Within DFT (r2SCAN), hexagonal close-packed Al is found to have a temperature coefficient of resistance (TCR) at 300 K of 0.39 % per K, a ρ(77 K) of 0.26 micro-ohm cm, a lowest 8 nm nanowire resistivity among the three axes at 300 K of 6.5 micro-ohm cm, a current-weighted electron mean free path at 300 K of 22 nm, a τ$_{Drude}$ (300 K) of 12 fs and a carrier thermal conductivity at 300 K according to the Wiedemann–Franz law of 300 W/(m·K).
L12 LaTl$_{3}$ (Pm$\bar{3}$m, No. 221) was studied in DFT (r2SCAN), where its temperature coefficient of resistance (TCR) at 300 K equals 0.34 % per K, its ρ(77 K) equals 5.1 micro-ohm cm, its lowest 8 nm nanowire resistivity among the three axes at 300 K equals 39 micro-ohm cm, its current-weighted electron mean free path at 300 K equals 6.5 nm, its τ$_{Drude}$ (300 K) equals 6.8 fs and its carrier thermal conductivity at 300 K according to the Wiedemann–Franz law equals 33 W/(m·K).
Within DFT (r2SCAN), tetragonal Pr$_{2}$Ni$_{2}$In (P4/mbm, No. 127) is found to have a temperature coefficient of resistance (TCR) at 300 K of 0.34 % per K, a ρ(77 K) of 10 micro-ohm cm, a lowest 8 nm nanowire resistivity among the three axes at 300 K of 47 micro-ohm cm, a current-weighted electron mean free path at 300 K of 3.6 nm, a τ$_{Drude}$ (300 K) of 7.6 fs and a carrier thermal conductivity at 300 K according to the Wiedemann–Franz law of 15 W/(m·K).
monoclinic MgNiSi$_{2}$ (P2$_{1}$/m, No. 11) was studied in DFT (r2SCAN), where its temperature coefficient of resistance (TCR) at 300 K equals 0.39 % per K, its ρ(77 K) equals 1.5 micro-ohm cm, its lowest 8 nm nanowire resistivity among the three axes at 300 K equals 18 micro-ohm cm, its current-weighted electron mean free path at 300 K equals 12 nm, its τ$_{Drude}$ (300 K) equals 13 fs and its carrier thermal conductivity at 300 K according to the Wiedemann–Franz law equals 58 W/(m·K).
Hf5Si3 (P63/mcm) was studied in PBEsol with spin–orbit coupling, where its temperature coefficient of resistance (TCR) at 300 K equals 0.36 % per K, its ρ(77 K) equals 6.8 micro-ohm cm, its lowest 8 nm nanowire resistivity among the three axes at 300 K equals 37 micro-ohm cm, its current-weighted electron mean free path at 300 K equals 6.1 nm, its τ$_{Drude}$ (300 K) equals 15 fs and its carrier thermal conductivity at 300 K according to the Wiedemann–Franz law equals 18 W/(m·K).
Within DFT (r2SCAN), cubic Sr$_{3}$Ir$_{4}$Sn$_{4}$ (I$\bar{4}$3m, No. 217) is found to have a temperature coefficient of resistance (TCR) at 300 K of 0.35 % per K, a ρ(77 K) of 26 micro-ohm cm, a lowest 8 nm nanowire resistivity among the three axes at 300 K of 190 micro-ohm cm, a current-weighted electron mean free path at 300 K of 4.1 nm, a τ$_{Drude}$ (300 K) of 8.2 fs and a carrier thermal conductivity at 300 K according to the Wiedemann–Franz law of 5.5 W/(m·K).
Within PBEsol with spin–orbit coupling, β-Sn (I4$_{1}$/amd, No. 141) is found to have a temperature coefficient of resistance (TCR) at 300 K of 0.34 % per K, a ρ(77 K) of 2.2 micro-ohm cm, a lowest 8 nm nanowire resistivity among the three axes at 300 K of 13 micro-ohm cm, a current-weighted electron mean free path at 300 K of 9.0 nm, a τ$_{Drude}$ (300 K) of 5.9 fs and a carrier thermal conductivity at 300 K according to the Wiedemann–Franz law of 72 W/(m·K).
Within DFT-PBEsol, Pd20Te7 (R-3) is found to have a temperature coefficient of resistance (TCR) at 300 K of 0.34 % per K, a ρ(77 K) of 21 micro-ohm cm, a lowest 8 nm nanowire resistivity among the three axes at 300 K of 120 micro-ohm cm, a current-weighted electron mean free path at 300 K of 2.9 nm, a τ$_{Drude}$ (300 K) of 8.6 fs and a carrier thermal conductivity at 300 K according to the Wiedemann–Franz law of 7.5 W/(m·K).